DFT (r2SCAN) run on BaMgPt2Si2 in P-3m1 finished: L* = 76, CIELAB a* (+ red, − green) = 5, CIE 1976 b* coordinate = 15, chroma in the CIE L*a*b* colour space = 16
DFT (r2SCAN) run on LaPd2Ge3 in I4/mmm finished: L* = 76, CIELAB a* (+ red, − green) = -1, CIE 1976 b* coordinate = 2, chroma in the CIE L*a*b* colour space = 2
r²SCAN+U run on Ba4YMn3O12 in No. 166 finished: phonon contribution to the Helmholtz free energy (T = 50 K) = 56 meV atom⁻¹, phonon contribution to the Helmholtz free energy (T = 100 K) = 54 meV atom⁻¹, phonon contribution to the Helmholtz free energy (T = 200 K) = 41 meV atom⁻¹, phonon contribution to the Helmholtz free energy (T = 298 K) = 21 meV atom⁻¹, phonon contribution to the Helmholtz free energy (T = 600 K) = -80 meV atom⁻¹, phonon contribution to the Helmholtz free energy (T = 1000 K) = -271 meV atom⁻¹
r²SCAN+rVV10 run on Na3Tl3CaCl8 in No. 166 finished: electron effective mass m* = 0.62 m_0
DFT (r2SCAN) run on Hf4InGaP2 in No. 187 finished: per-atom electron population of the occupied Hf(5d) states = 3.1, DOS-weighted average of E − E_F over occupied Hf 5d states = -2.86 eV, per-atom electron population of the occupied In(5s) states = 1.2, DOS-weighted average of E − E_F over occupied In 5s states = -5.60 eV, per-atom electron population of the occupied In(5p) states = 2.2, DOS-weighted average of E − E_F over occupied In 5p states = -2.48 eV
DFT (r2SCAN) run on CaLaCu2Si2 in P-3m1 finished: reflectance dip wavelength = 460 nm, reflectivity at the dip wavelength = 33 %
r²SCAN+rVV10 run on amorphous (Ta2O5)0.587(HfO2)0.317(TiO2)0.095 (remark: a learned potential made the glass) finished: mass density (ρ) = 7.513 g/cc, elastic modulus (E) = 98.662 GPa, average number of nearest neighbors per cation = 5.732, average bond length d_avg = 1.984 Å, per-atom formation energy = -3.163 eV per atom
DFT (r2SCAN) run on DyPtGa in Pnma finished: ⟨v_F²⟩^(1/2) = 0.51 ×10⁶ m/s, logarithmic average phonon frequency ω_log = 9.4 meV, root-mean-square phonon energy ħω_2 weighted by electron–phonon coupling = 12 meV, Eliashberg function moment 2∫ω α²F(ω) dω = 76 meV², λ-weighted median phonon energy = 9.7 meV, maximum phonon energy = 25 meV
DFT (r2SCAN) run on Bi3TiNbO9 in No. 4, (1 0 -1) slab finished: surface ionization potential = 6.67 eV
r²SCAN+rVV10 run on Ba2HgO2Br2 in No. 12 finished: single-crystal elastic constant C46 = 1.0 GPa
hybrid DFT (HSE06) run on NaAuS2O8 in P21/c, neutral S-on-Au antisite, 48-atom cell finished: calculated widest band gap in the vicinity of the Fermi level = 2.596 eV, calculated energy gap between occupied and unoccupied states = 2.538 eV, net spin magnetic moment per cell = 1 μ_B, maximum spin magnetic moment on a single atom = 0.265 μ_B
DFT (r2SCAN) run on Au6In in No. 123 finished: plasma energy = 6.37 eV, rms Fermi velocity ⟨v_F²⟩^(1/2) = 10.0 ×10⁵ m/s, figure of merit ρ_0λ = 13.0 ×10⁻¹⁶ Ω m², ħω_p,min = 6.25 eV, plasma frequency along the direction where it is highest = 6.61 eV, ρλ product along the best axis = 11.7 ×10⁻¹⁶ Ω m²